Calculated properties

| formula | symmetry | method | result |
|---|---|---|---|
| AlMo₆S₈ | P1 | DFT (r2SCAN) | volume 18 Å³/atom |
| Y2Pt6Cu11 | R-3m | DFT (r2SCAN) | density 12.31 g/cm³; cohesive energy 4.92 eV/atom; states at Fermi level 0.29 per eV per atom |